Calculated properties

antiferroelectric PbZrO₃(001) on cubic Ge(110) was studied in r2SCAN+rVV10 with HSE06 band edges, where its valence band step from the substrate to the film equals -2.53 eV and its conduction band step from the substrate to the film equals 0.33 eV. Within r2SCAN+rVV10, ScGeTe4 in Cmc21 is found to have a ρ_calc of 5.85 g cm⁻³, an E_compound − E_competing phases of 52 meV/atom, an atomisation energy per atom of 3.62 eV per atom and a density of states at the Fermi energy of 0.29 per eV per atom. Electrons in LiSmGe in P-62m was studied in r2SCAN with spin–orbit coupling (remark: The undoped crystal's own electrons and holes change the coefficient by 10 μV/K or more up to 10¹⁹ per cm³ at 300 K, up to 10²⁰ at 600 K and up to 10²⁰ at 900 K, and the second set's often at heavier doping and lower temperature too. Those values hang on the overlap, and on giving electrons and holes the same relaxation time. r2SCAN can close a real gap. In the DFT code and without spin-orbit coupling, HSE06 gives these bands no gap), where its Seebeck coefficient at 300 K and a carrier concentration of 1e+18 cm⁻³ equals -60 μV K⁻¹, its Seebeck coefficient at 300 K and a carrier concentration of 1e+19 cm⁻³ equals -72 μV K⁻¹, its Seebeck coefficient at 300 K and a carrier concentration of 1e+20 cm⁻³ equals -52 μV K⁻¹ and its Seebeck coefficient at 300 K and a carrier concentration of 1e+21 cm⁻³ equals -10 μV K⁻¹. intermetallic Ni₂Sn₃ in P3̄m1, #164 was studied in DFT (PBEsol), where its wavenumber of the lowest-lying optical phonon at the Brillouin zone centre (negative if imaginary) equals 72.89 cm⁻¹.